{"compound": "AgCu2TaS4", "space_group": "P-42m", "system": "at 300 K", "method": "r2SCAN", "upper cut-off frequency enclosing 50% of the integrated spectral thermal conductivity κ(ω) for 100 nm grains [cm⁻¹]": 35, "upper cut-off frequency enclosing 90% of the integrated spectral thermal conductivity κ(ω) for 100 nm grains [cm⁻¹]": 77}
{"compound": "BeN4Si2Zn", "space_group": "I-4, No. 82", "system": "silicon antisite on the beryllium site, at the allowed chemical potentials that minimize its formation energy", "method": "r2SCAN with HSE06 band edges", "remark": "further charges may be stable", "energy of formation for net charge +2 with the electron chemical potential at the VBM [eV]": -4.15, "energy of formation for net charge 0 with the electron chemical potential at the VBM [eV]": 4.50}
{"compound": "Co5Ti6Zn", "space_group": "Immm, No. 71", "method": "r2SCAN", "average Bader volume per Ti atom [Å^3]": 10.2, "average Bader volume per Co atom [Å^3]": 17.3, "average Bader volume per Zn atom [Å^3]": 16.6}
{"compound": "rhombohedral AgO3Ta", "space_group": "R3c, No. 161", "method": "r2SCAN", "cohesive energy [eV per atom]": 6.10}
{"compound": "InKO2", "space_group": "R-3m, No. 166", "method": "SevenNet-l3i5 (machine-learned potential)", "lowest zone-center optical phonon frequency (negative if imaginary) [cm⁻¹]": 101.9}
{"compound": "GdV6Sn6", "space_group": "P6/mmm", "method": "r2SCAN", "remark": "metallic, and in good metals electrons carry most of the heat", "K/G": 1.16, "longitudinal elastic wave velocity (v_l) [km/s]": 4.96, "shear-wave speed c_s [km/s]": 3.14, "mean sound speed [km/s]": 3.46, "Debye temperature T_D [K]": 385, "minimum lattice thermal conductivity [W/(m·K)]": 0.87}
{"compound": "AmI6Rb", "space_group": "P-1, No. 2", "method": "r2SCAN+rVV10", "energy above hull (E_hull) [meV/atom]": 71, "cohesion energy [eV per atom]": 2.58, "D_calc [g cm⁻³]": 5.35, "formation energy with SOC [eV per atom]": -1.054}
{"compound": "Ag2Cd3P10", "space_group": "R3m, No. 160", "system": "selenium-for-phosphorus substitution, Wyckoff site 9b, x = 0.18, y = 0.82, z = 0.24", "method": "r2SCAN with HSE06 band edges", "emission linewidth at 300 K for hole capture by the 0 charge state [eV]": 0.29}
{"compound": "BaCdFSb", "space_group": "P4/nmm, No. 129", "method": "r2SCAN + spin-orbit coupling", "remark": "The undoped crystal's own electrons and holes change the coefficient by 10 μV/K or more up to 10¹⁹ per cm³ at 600 K and up to 10¹⁹ at 900 K, and the second set's often at heavier doping and lower temperature too. Those values, of which some even have their sign reversed, hang on the gap, and on giving electrons and holes the same relaxation time. r2SCAN usually makes a gap too narrow. HSE06 gives these bands a gap of 0.65 eV", "intrinsic thermopower at 300 K [μV/K]": -234, "intrinsic thermopower at 600 K [μV/K]": -162, "intrinsic thermopower at 900 K [μV/K]": -124}
{"compound": "Co2GaHf", "space_group": "Fm-3m, No. 225", "method": "HSE12", "remark": "doubtful", "lowest zone-center optical phonon frequency (negative if imaginary) [cm⁻¹]": 163.5}
{"compound": "Br8K3Li3Mg", "space_group": "R-3m, No. 166", "method": "r2SCAN+rVV10 shifted to the HSE06 gap", "long-wavelength limit of the optical refractive index n_∞": 1.71, "optical permittivity ε_opt": 2.94, "refractive index n (λ = 589 nm)": 1.74, "long-wavelength refractive-index anisotropy": 0.008, "Δn at 589 nm": 0.009, "Abbe's number": 38}
{"compound": "Ca2Mn3As2O2", "space_group": "I-4m2", "method": "PBEsol", "DOS within ~0.2 eV of E_F [states/eV per atom]": 0.580, "spin polarization near the Fermi level [%]": -28.80, "Hill shear modulus [GPa]": 56.93, "E_VRH [GPa]": 134.7, "elastic constant C11 [GPa]": 168.3, "elastic constant C12 [GPa]": 38.69}
{"compound": "CrIrO6", "space_group": "R-3, No. 148", "system": "double counting: following, bands: pbesol, kelvin: 600", "method": "PBEsol+DMFT at 600 K", "magnetic-ion share of the DMFT DOS at the gap edge where that share is smaller (0 if gapless or if a wide band sets the gap) [%]": 0.00}
{"compound": "K2Na7Sb3", "space_group": "P63/mmc, No. 194", "method": "HSEsol", "formation energy per atom [eV per atom]": -0.51}
{"compound": "F7PuRb3", "space_group": "Cm, No. 8", "method": "r2SCAN", "energy above hull (E_hull) [meV/atom]": 0.0, "cohesion energy [eV per atom]": 4.51, "D_calc [g cm⁻³]": 4.50, "formation energy with SOC [eV per atom]": -3.463}
{"compound": "La3Pd5Si", "space_group": "Imma, No. 74", "method": "r2SCAN", "σ_abs/V for a small spherical nanoparticle in water at λ = 400–700 nm [μm²/μm³]": 17, "σ_abs/V for a small spherical nanoparticle in water at λ = 700–1350 nm [μm²/μm³]": 5.9}